First-principles data

Formula & Space group & Functional & Incompressibility [GPa] & experiment \\
\hline
hcp Ca & P6$_{3}$/mmc & DFT-PBEsol & 18 & Ca (Fm-3m): bulk modulus = 18.4 GPa (0 K) \\